Q: What does DFT-r2SCAN give for BaCa₂Cd₄P₆Zn₂ [C2/m, monoclinic]?
A: The electrons' distance to the next band at their edge is 0.95 eV, the holes' least distance to the next band, among the states near their edge is 0.00 eV, the hole mass in the lightest direction is 0.32 mₑ, the hole mass in the heaviest direction is 0.69 mₑ, the distance from the holes' edge to the other spin's is 0.00 eV and the holes' distance to the next band at their edge is 0.03 eV.